Simulation summary

We ran DFT-PBEsol on Hg$_4$TeSe$_2$S (P-42m, #111) (remark: doubtful) and found that its unit cell volume is 235.6 Å³ and its number of formula units Z is 1.
When LuNi$_2$TaO$_6$ (R3, #146) is calculated with CAM-B3LYP, the conventional cell volume (hexagonal axes) is 341.1 Å³, the number of atoms in the cell is 30 and the volume per atom is 11.37 Å³.
We ran DFT (LDA) on In4GaNAs4 (I4mm) and found that its unit cell volume (20 atoms) is 396.2 Å³ and its volume per atom is 19.81 Å³.
When LiLuPt3Be13 (Imm2) is calculated with DFT-r2SCAN, the cell volume is 1081 Å³, the number of formula units Z is 6 and the volume per atom is 10.01 Å³.
We ran DFT-PBEsol on Pb$_3$Si$_5$C$_4$Ge$_4$ (Pm, #6) and found that its cell volume (Z = 1) is 278.8 Å³.
We ran DFT-PBE on YInN2 (P4/mmm) and found that its unit cell volume (Z = 1) is 56.15 Å³.
We ran PET-OMAD-S (machine-learned potential) on IrB$_2$ (Pmmn, #59) and found that its cell volume V is 56.08 Å³, its number of formula units Z is 2 and its volume per atom is 9.346 Å³.
When Ga$_2$NP (R3m, #160) is calculated with SevenNet-0 (machine-learned potential), the conventional cell volume (hexagonal axes, Z = 3) is 200.9 Å³.
We ran PW91 on LuIn$_2$Si (P4/mmm, #123) and found that its volume of the conventional unit cell is 88.68 Å³ and its number of atoms in the cell is 4.
We ran DFT-r2SCAN on Ca$_3$Au$_7$Sn$_2$Ge$_2$ (Imm2, #44) and found that its volume of the conventional unit cell (28 atoms) is 591.4 Å³.
When MoTe2F (R-3m) is calculated with PET-MAD-S 1.6 (machine-learned potential), the unit cell volume (hexagonal axes, 12 atoms) is 284.1 Å³ and the volume per atom is 23.67 Å³.
We ran DFT-r2SCAN on BaCaSn (Pnma, #62) and found that its unit cell volume (12 atoms) is 457.8 Å³.
When LaNiCu$_2$ (R3m, #160) is calculated with r²SCAN+rVV10, the cell volume V (hexagonal axes, Z = 3) is 212.0 Å³.
When Ti4Rh3 (I4/mmm) is calculated with DFT-r2SCAN, the volume of the conventional unit cell is 209.7 Å³, the number of atoms in the cell is 14 and the volume per atom is 14.98 Å³.
When Au$_3$Zn [R1] is calculated with DFT-r2SCAN, the unit cell volume is 1064 Å³ and the number of formula units Z is 16.
We ran DFT-PBE on AgRhS$_2$ (R-3m, #166) and found that its unit cell volume (hexagonal axes) is 236.6 Å³ and its number of formula units Z is 3.
When Ga$_2$RuO$_6$ (Pnnm, #58) is calculated with DFT-r2SCAN, the cell volume (Z = 2) is 216.4 Å³.
When Mg2Zr2Ag (I4/mmm) is calculated with DFT-PBEsol, the unit-cell volume (10 atoms) is 204.7 Å³ and the volume per atom is 20.47 Å³.
We ran MACE-MPA-0 (machine-learned potential) on Ge$_2$CSe$_6$ (C222, #21) (remark: doubtful: it relaxed to a cell whose proportions differ from the given one's by over 8%) and found that its cell volume V is 591.8 Å³ and its number of atoms in the cell is 18.
When monoclinic GeP (C2/m) is calculated with revPBE+D3, the unit cell volume is 453.4 Å³ and the number of formula units Z is 12.
When GeZnSn$_2$O$_6$ (R3, #146) is calculated with SevenNet-0 (machine-learned potential) (remark: doubtful: it relaxed to a cell whose proportions differ from the given one's by over 8%), the conventional cell volume (hexagonal axes) is 522.3 Å³, the number of formula units Z is 3 and the volume per atom is 17.41 Å³.
When GeSiO$_4$ (Cmmm, #65) is calculated with DFT-r2SCAN, the cell volume V is 102.3 Å³ and the number of atoms in the cell is 12.
When CrNi$_2$Al (P4$_2$/mmc, #131) is calculated with DFT-r2SCAN, the unit-cell volume (Z = 4) is 193.6 Å³.
We ran DFT-PBE on Cd$_2$Bi$_2$O$_7$ (C2/m, #12) and found that its conventional cell volume (22 atoms) is 384.8 Å³.